{"compound": "CaOF", "space_group": "C2/m", "method": "r2SCAN meta-GGA", "conduction-band effective mass [mₑ]": 1.33}
{"compound": "IrWP", "space_group": "Pnma, No. 62", "method": "r2SCAN meta-GGA", "5d orbital population per W atom (occupied states)": 5.2, "band center ε_5d − E_F of occupied W states [eV]": -3.30, "5d orbital population per Ir atom (occupied states)": 7.8, "band center ε_5d − E_F of occupied Ir states [eV]": -4.56, "3p orbital population per P atom (occupied states)": 3.4, "band center ε_3p − E_F of occupied P states [eV]": -6.65}
{"compound": "Na2Ru(OH)6", "space_group": "P-3", "method": "r²SCAN+rVV10", "average volume of sodium atoms by Bader partitioning [Å3]": 8.0, "average volume of ruthenium atoms by Bader partitioning [Å3]": 11.0, "average volume of oxygen atoms by Bader partitioning [Å3]": 15.4, "average volume of hydrogen atoms by Bader partitioning [Å3]": 2.1}
{"compound": "2H-MoSe2", "space_group": "P63/mmc", "method": "r²SCAN+rVV10", "4d orbital population per Mo atom (occupied states)": 5.2, "mean energy of the filled molybdenum 4d states measured from the valence band edge [eV]": -3.00, "4p orbital population per Se atom (occupied states)": 4.2, "mean energy of the filled selenium 4p states measured from the valence band edge [eV]": -3.52}
{"compound": "ordered Ba₀.₃₇₅Sr₀.₆₂₅Ge₂", "space_group": "Pm, No. 6", "method": "vdW-DF-C09", "conduction-band effective mass [mₑ]": 0.24}
{"compound": "Ga₆Zn₆Mg", "space_group": "Immm, No. 71", "method": "r2SCAN meta-GGA", "partial DOS of Zn 3d states at E_F per eV and Zn atom": 0.012, "partial DOS of Ga 4s states at E_F per eV and Ga atom": 0.11, "partial DOS of Ga 4p states at E_F per eV and Ga atom": 0.32}
{"compound": "Ir₂LaAs₂", "space_group": "P4/nmm, No. 129", "method": "r2SCAN meta-GGA", "average QTAIM charge of La [e]": 1.61, "average QTAIM charge of Ir [e]": -0.72, "average QTAIM charge of As [e]": -0.08}
{"compound": "Ge2MnSe4", "space_group": "R-3m", "system": "at 2 GPa", "method": "r²SCAN+rVV10", "lattice constant a [Å]": 3.677, "c-axis length [Å]": 37.64, "D_calc [g/cm3]": 5.834, "mean nearest-neighbour distance [Å]": 2.543, "minimum first-shell coordination distance d_min of Ge [Å]": 2.533, "maximum distance from Ge to its first-shell neighbors [Å]": 2.533}
{"compound": "Ge₄₇Te₃₂Sb₂₁ glass", "method": "r²SCAN with HSE06's shift", "remark": "a learned potential made the glass", "n(1550 nm)": 5.077}
{"compound": "CsPbI3", "space_group": "Cmcm", "system": "+1.6% biaxial strain in the (001) plane", "method": "HSE06 hybrid DFT", "optical absorption threshold at 10 per micron [eV]": 3.367, "optical reflectivity at a wavelength of 589 nm [%]": 15.20, "refractive index n (λ = 589 nm)": 2.278, "optical constant k at λ = 589 nm": 0.000, "refractive index n (λ = 193 nm)": 1.457, "optical constant k at λ = 193 nm": 0.522, "measured": "unstrained CsPbI3 (phase not stated): refractive index 2.46 (at 435 nm)"}
{"compound": "Sn₂AgCu₃S₄Se₂", "space_group": "P1, No. 1", "method": "r2SCAN meta-GGA", "remark": "doubtful: the gap is so narrow that the bands may be crossed or inverted", "calculated minimum direct band gap [eV]": 0.039}
{"compound": "Cs2RuBr2Cl4", "space_group": "I4/mmm", "method": "r2SCAN meta-GGA", "remark": "doubtful: the cell and its end members may not have kept one structure", "Cs₂RuBr₆–Cs₂RuCl₆ mixing energy (Fm-3m endmembers as reference) [meV/atom]": -3.583}
{"compound": "Cu₂CaGe", "space_group": "P6₃/mmc, No. 194", "system": "Cuᵢ[0] defect, periodic cell with 32 atoms", "method": "r2SCAN meta-GGA", "DOS near E_F (about ±0.4 eV) [states/eV per atom]": 0.294}
{"compound": "SnGaYSi", "space_group": "P4/mmm, No. 123", "system": "under biaxial strain of +1% in the (110) plane", "method": "SG4", "strain energy [meV/atom]": 1.606, "mean in-plane stress σ_∥ (positive = tensile) [GPa]": 1.418}
{"compound": "Na3Cd2RuO6", "space_group": "C2/m", "method": "r2SCAN meta-GGA", "energy separation to the next valence band of the same spin [eV]": 0.04}
{"compound": "Cu₂YLaAs₄", "space_group": "P4mm, No. 99", "method": "r2SCAN meta-GGA", "average QTAIM charge of La [e]": 1.57, "average QTAIM charge of Y [e]": 1.77, "average QTAIM charge of Cu [e]": 0.12, "average QTAIM charge of As [e]": -0.89}
{"compound": "Ti₄O₅", "space_group": "I4/m, No. 87", "method": "r²SCAN+U", "remark": "without LO-TO splitting", "ω_max(Γ) [cm⁻¹]": 581}
{"compound": "ordered K₀.₂₅Na₀.₅Li₀.₂₅Br", "space_group": "Cmcm, No. 63", "method": "r²SCAN+rVV10", "average volume of potassium atoms by Bader partitioning [Å3]": 22.1, "average volume of sodium atoms by Bader partitioning [Å3]": 9.6, "average volume of lithium atoms by Bader partitioning [Å3]": 3.6, "average volume of bromine atoms by Bader partitioning [Å3]": 43.4}
{"compound": "US₄Cl", "space_group": "P-1, No. 2", "method": "r²SCAN+rVV10", "density-of-states mass m_d* for holes [mₑ]": 7.1, "effective density of states in the valence band at 300 K [per cm³]": 4.8e+20, "energy separation to the next valence band of the same spin [eV]": 0.11}
{"compound": "Pnma NdRhO3(011) on P42/mnm MgF2(100), fit 2", "method": "r²SCAN+rVV10", "work of separation W_sep [J m⁻²]": 1.03, "shortest interatomic distance across the interface [Å]": 2.06, "interface dipole barrier [eV]": -1.94}
{"compound": "Cu₂La₂O₅", "space_group": "Pbam, No. 55", "system": "under biaxial strain of +2.4% in the (001) plane, other dimensions fixed", "method": "r²SCAN+SOC", "DOS near E_F (about ±0.4 eV) [states/eV per atom]": 0.242}
{"compound": "Cs3AsS4", "space_group": "Pnma", "system": "interstitial S", "method": "r²SCAN+rVV10 with HSE06 band edges", "zero-phonon line for electron capture in charge state +1 [eV]": 2.85, "Franck–Condon shift for electron capture at charge +1 [eV]": 0.47, "⟨ħω⟩ (e⁻ capture, initial q = +1) [meV]": 35, "lower limit on the Huang–Rhys factor for electron capture by a center of charge +1": 13.3, "classical barrier height E_b for radiationless electron capture at defect charge +1 [eV]": 3.05, "free-to-bound emission peak (radiative electron capture, initial q = +1) [eV]": 2.38}
{"compound": "KCuZrF7", "space_group": "Cmcm", "method": "r²SCAN shifted to the HSE06 gap", "energy at which direct absorption first reaches 1 per micrometre [eV]": 5.04, "calculated onset–gap separation (E_onset − E_gap) [eV]": 0.01, "energy at which direct absorption first reaches 10 per micrometre [eV]": 6.10, "direct optical absorption coefficient α at λ = 589 nm [per μm]": 0.00, "ideal PCE at 0.5 μm absorber thickness (direct transitions only) [%]": 0.0}
{"compound": "NiTaGe", "space_group": "Pnma, No. 62", "method": "r2SCAN meta-GGA", "density of states at the Fermi energy [per eV per atom]": 0.45}
{"compound": "Sn₂Ga₃RhLa₃", "space_group": "P-62m, No. 189", "method": "r2SCAN meta-GGA", "remark": "metallic, and in good metals electrons carry most of the heat", "B/G": 1.89, "speed of sound (longitudinal) [km/s]": 3.86, "shear wave velocity [km/s]": 2.15, "average sound velocity [km/s]": 2.39, "Θ_D [K]": 244, "minimum lattice thermal conductivity [W m⁻¹ K⁻¹]": 0.53}
{"compound": "CaNa2SiSTe3", "space_group": "Cm", "system": "on the lattice of CaAg2SiSTe3", "method": "AM05", "calculated minimum direct band gap [eV]": 1.826}
{"compound": "Ni₇Ti₃P₄", "space_group": "C2/m, No. 12", "method": "r2SCAN meta-GGA", "plasma frequency [eV]": 2.07, "Fermi velocity v_F (rms) [×10⁵ m/s]": 1.92, "ρ_0λ product [×10⁻¹⁶ Ω m²]": 24.0, "minimum unscreened plasma frequency [eV]": 1.75, "ω_p,max [eV]": 2.33, "ρλ product along the best axis [×10⁻¹⁶ Ω m²]": 19.1}
{"compound": "MoTi₂Mg", "space_group": "P4/mmm, No. 123", "method": "DFT (PBEsol)", "frequency of the lowest Γ-point optical mode (negative values denote imaginary frequencies) [cm⁻¹]": 128.8, "e-ph resistivity at 300 K (I ∥ ab) [uOhm cm]": 52.56, "ρ_ph(300 K) along c [uOhm cm]": 54.55, "electron-phonon coupling strength λ": 0.724, "electron mean free path (EMFP) at 300 K [nm]": 2.931}
{"compound": "Zn₄PdMg", "space_group": "F-43m, No. 216", "method": "r2SCAN meta-GGA", "reflectance at 450 nm [%]": 63, "reflectance at 550 nm [%]": 61, "reflectance at 633 nm [%]": 58, "reflectance at 650 nm [%]": 57}
{"compound": "CrRh2Ir5", "space_group": "I4/mmm", "method": "r2SCAN meta-GGA", "T_C [K]": 581, "magnetic transition temperature from mean-field theory (MFT) [K]": 734, "paramagnetic Curie–Weiss temperature [K]": 734, "magnon energy bandwidth [meV]": 249}
{"compound": "NbTi₂C₂", "space_group": "C2/c, No. 15", "method": "r2SCAN meta-GGA", "average volume of titanium atoms by Bader partitioning [Å3]": 10.5, "average volume of niobium atoms by Bader partitioning [Å3]": 15.7, "average volume of carbon atoms by Bader partitioning [Å3]": 13.0}
{"compound": "CuMgAs", "space_group": "P6₃mc, No. 186", "method": "r2SCAN meta-GGA", "ΔE_f [eV atom⁻¹]": -0.40}